First-principles data

When the Mössbauer hyperfine parameters of 119Sn in Y$_6$Pd$_5$Sn (space group Cmmm) is calculated with r2SCAN, the isomer shift (IS) at the Sn site relative to CaSnO$_3$ or SnO$_2$ is 1.91 mm/s, the QS(Sn) is 0.36 mm/s, the EFG tensor eigenvalue V$_{zz}$ for Sn is 3.75 ×10²¹ V/m² and the EFG asymmetry parameter η at the Sn site is 0.99. When the 119Sn Mössbauer spectrum of K2Sn(AsO4)2 (space group P-3) is calculated with r2SCAN, the isomer shift (IS) at the Sn site relative to CaSnO$_3$ or SnO$_2$ is -0.08 mm/s, the QS(Sn) is 0.07 mm/s, the EFG tensor eigenvalue V$_{zz}$ for Sn is -0.79 ×10²¹ V/m² and the EFG asymmetry parameter η at the Sn site is 0.00. When the Mössbauer hyperfine parameters of 119Sn in CsScSnF$_6$ (space group P3) is calculated with r2SCAN, the isomer shift (IS) at the Sn site relative to CaSnO$_3$ or SnO$_2$ is 3.87 mm/s, the QS(Sn) is 1.27 mm/s, the EFG tensor eigenvalue V$_{zz}$ for Sn is -15.3 ×10²¹ V/m² and the EFG asymmetry parameter η at the Sn site is 0.00. We ran r2SCAN+rVV10 on the 119Sn Mössbauer spectrum of Sn2TeS (space group R-3m) and found that its isomer shift (IS) at the Sn site relative to CaSnO$_3$ or SnO$_2$ is 3.63 mm/s, its QS(Sn) is 0.04 mm/s and its EFG asymmetry parameter η at the Sn site is 0.00. When the Mössbauer hyperfine parameters of 119Sn in RbSnP$_2$S$_7$ (space group C2) is calculated with r2SCAN+rVV10, the isomer shift (IS) at the Sn site relative to CaSnO$_3$ or SnO$_2$ is 2.72 mm/s, the QS(Sn) is 0.27 mm/s, the EFG tensor eigenvalue V$_{zz}$ for Sn is -3.19 ×10²¹ V/m² and the EFG asymmetry parameter η at the Sn site is 0.44.